Simulation summary

| Formula | Symmetry | Theory | Remark | Result |
|---|---|---|---|---|
| Ru3Pt | P-6m2 | r2SCAN meta-GGA | - | unit cell volume 55.88 Å³; number of formula units Z 1 |
| SnMo2Se5 | P2_1/c, No. 14 | r2SCAN+rVV10 | - | volume of the unit cell (Z = 8) 1455 Å³ |
| Pt3RhNi2Al6 | I4mm, No. 107 | r2SCAN meta-GGA | - | cell volume V 320.9 Å³; number of formula units Z 2 |
| Ba3ZrMo2O9 | C2, No. 5 | r2SCAN+U | - | cell volume V (Z = 2) 420.6 Å³ |
| Ag3AsS4 | I-42m | BEEF-vdW | - | unit-cell volume 385.9 Å³; number of formula units Z 2 |
| W6AgSe8 | R-3, No. 148 | GFN1-xTB (tight binding) | - | cell volume V (hexagonal axes) 899.9 Å³; number of formula units Z 3 |
| AlCu | P4/mmm, No. 123 | PET-OMat-S (machine-learned potential) | - | volume of the unit cell 26.68 Å³; number of atoms in the cell 2 |
| Bi2Mn2Fe2O9 | P21/c | PBE+U | - | cell volume 433.8 Å³; number of formula units Z 2 |
| Ca2NbO3N | P2_12_12_1, No. 19 | r2SCAN+rVV10 | - | unit cell volume 376.6 Å³; number of atoms in the cell 28 |
| Sr2HfTiN4 | C2/m, No. 12 | DFT (PBEsol) | - | volume of the conventional unit cell (16 atoms) 212.3 Å³; volume per atom 13.27 Å³ |
| LiZnGa | Imm2, No. 44 | DFT (PBEsol) | - | unit-cell volume (6 atoms) 87.30 Å³ |
| ZrTi2Zn2Sn2 | Fmmm, No. 69 | DFT-LDA | - | conventional cell volume (Z = 4) 487.9 Å³; volume per atom 17.43 Å³ |
| LiIn2AsTe2 | I-4m2 | LDA+SOC | - | volume of the conventional unit cell (12 atoms) 355.4 Å³ |
| WTa2S4Se2 | P-6m2, No. 187 | r2SCAN+D3(BJ) | - | unit cell volume (Z = 1) 182.8 Å³ |
| Cr2CN | P-3m1, No. 164 | DFT (PBEsol) | doubtful | unit cell volume 75.23 Å³; number of atoms in the cell 8 |
| trigonal Te | P3121 | DFT (PBE) | - | unit cell volume 105.2 Å³; number of atoms in the cell 3 |
| Zr2N2ClBr | R3m | DFT-LDA | - | unit cell volume (hexagonal axes, 18 atoms) 309.3 Å³ |
| NbCo2Pt | Fm-3m, No. 225 | LAK | - | cell volume V 233.7 Å³; number of atoms in the cell 16 |
| B1 hafnium(III) nitride | - | HSE06 hybrid DFT | - | unit cell volume 92.37 Å³; number of atoms in the cell 8 |
| NbSe2 | R-3m | rVV10 | - | conventional cell volume (hexagonal axes) 208.1 Å³; number of formula units Z 3 |
| Si2CSn | Pmn2_1, No. 31 | PET-OMat-S (machine-learned potential) | - | conventional cell volume (Z = 2) 145.0 Å³ |
| Mg2Zr7Pt | P4/mmm, No. 123 | r2SCAN meta-GGA | - | volume of the unit cell (Z = 1) 222.2 Å³; volume per atom 22.22 Å³ |
| C8H14O6S2 | P-1, No. 2 | r2SCAN+D3(BJ)-ATM | - | volume of the unit cell (Z = 1) 272.4 Å³ |
| Pt6ZnSn | Fm-3m, No. 225 | DFT (PBEsol) | - | cell volume V 490.3 Å³; number of atoms in the cell 32; volume per atom 15.32 Å³ |
| Pd | Im-3m | DFT (PBE) | - | unit-cell volume (2 atoms) 30.87 Å³ |
| Ti4GaSn | C2/m, No. 12 | DFT-LDA | - | conventional cell volume (12 atoms) 195.6 Å³ |
| PbMg16Hf15N32 | P-4m2, No. 115 | r2SCAN meta-GGA | - | volume of the conventional unit cell 718.7 Å³; number of formula units Z 1; volume per atom 11.23 Å³ |
| zinc-blende ZnPo | - | HSE06+D3 | - | unit cell volume 243.0 Å³; number of atoms in the cell 8 |
| wurtzite aluminium nitride | P6_3mc, No. 186 | PET-MAD-S 1.6+D3(BJ) (machine-learned potential) | - | conventional cell volume 41.21 Å³; number of formula units Z 2 |
| silicon(IV) iodide | Pa-3, No. 205 | SCAN | - | conventional cell volume (Z = 8) 1804 Å³ |
| BaCl2·H2O | Pnma | r2SCAN meta-GGA | - | cell volume V 453.1 Å³; number of formula units Z 4; volume per atom 18.88 Å³ |
| titanium trialuminide | Cmmm, No. 65 | DFT (PBE) | - | unit-cell volume (Z = 2) 130.0 Å³; volume per atom 16.25 Å³ |